First-principles data

Within HISS, Fe7Pb (I4/mmm) (remark: doubtful) is found to have a unit cell volume of 230.5 Å³ and a number of atoms in the cell of 16.
Within LAK, B2 MgAu (Pm-3m) is found to have a unit cell volume (2 atoms) of 36.38 Å³.
trisodium phosphate (P2_1/m, monoclinic) was studied in r2SCAN, where its unit cell volume (32 atoms) equals 423.0 Å³.
Within SevenNet-l3i5 (machine-learned potential), Ag1 La1 Pb1 (P6_3mc, hexagonal) is found to have a unit cell volume of 168.3 Å³ and a number of atoms in the cell of 6.
Ca5Ag4Al (P4/mmm) was studied in r2SCAN, where its unit cell volume (Z = 1) equals 251.6 Å³.
Within MACE-MPA-0 (machine-learned potential), K1 Pb2 Sc1 Se6 (Amm2, orthorhombic) is found to have a unit cell volume (20 atoms) of 731.6 Å³ and a volume per atom of 36.58 Å³.
Chevrel-phase HgMo6S8 was studied in r2SCAN, where its unit cell volume (hexagonal axes, Z = 3) equals 842.0 Å³ and its volume per atom equals 18.71 Å³.
Within vdW-DF3-opt1, Ag1 Cu1 (P-6m2, hexagonal) is found to have a unit cell volume (Z = 1) of 28.73 Å³.
Within PBEsol, copper aluminum ditelluride (P3m1, trigonal) is found to have a unit cell volume (4 atoms) of 108.2 Å³ and a volume per atom of 27.04 Å³.
Within HSE06, Cs3RbF8 (Immm) is found to have a unit cell volume of 512.0 Å³ and a number of formula units Z of 2.
SnSbSe2 (P21/m) was studied in SevenNet-l3i5 (machine-learned potential), where its unit cell volume equals 231.2 Å³, its number of formula units Z equals 2 and its volume per atom equals 28.90 Å³.
Within PBEsol, O5 Sn2 W1 (C2/m, monoclinic) is found to have a unit cell volume of 526.6 Å³, a number of atoms in the cell of 32 and a volume per atom of 16.46 Å³.
Within r2SCAN, Ga2 In2 N1 Sb3 (R3m, rhombohedral) is found to have a unit cell volume (hexagonal axes, Z = 3) of 661.5 Å³.
Within PET-OMat-S (machine-learned potential), C4 Hf1 Ta3 (P4/mmm, tetragonal) is found to have a unit cell volume of 92.07 Å³ and a number of atoms in the cell of 8.
Within PBE, Sc3In2GaN6 (C2/m) is found to have a unit cell volume (24 atoms) of 282.3 Å³.
Within HSE06, Cu2 Ge1 Hg1 S3 Se1 (Cm, monoclinic) is found to have a unit cell volume of 335.3 Å³ and a number of atoms in the cell of 16.
Br1 H3 Sn1 (Cmc2_1, orthorhombic) was studied in HSE06+D3, where its unit cell volume equals 411.7 Å³ and its number of atoms in the cell equals 20.
Al1 La1 Se8 Ta2 (C2, monoclinic) was studied in r2SCAN, where its unit cell volume (Z = 2) equals 634.4 Å³.
Ca3 Sn1 Te4 (I4/mmm, tetragonal) was studied in r2SCAN+rVV10, where its unit cell volume (16 atoms) equals 513.0 Å³.
Within r2SCAN, Nb1 Pd6 Zn1 (P4/mmm, tetragonal) is found to have a unit cell volume of 119.4 Å³, a number of atoms in the cell of 8 and a volume per atom of 14.93 Å³.
Al1 In2 P1 Sb2 (Cm, monoclinic) was studied in r2SCAN, where its unit cell volume (Z = 2) equals 357.1 Å³.
C11H16Cl3N3OV (P2_1, monoclinic) was studied in r2SCAN+rVV10, where its unit cell volume equals 737.1 Å³, its number of atoms in the cell equals 70 and its volume per atom equals 10.53 Å³.
Within r2SCAN, cesium sodium indium chloride (Fm-3m, cubic) is found to have a unit cell volume (Z = 4) of 1182 Å³.
γ′-Fe3PdN was studied in r2SCAN, where its unit cell volume equals 56.90 Å³ and its number of formula units Z equals 1.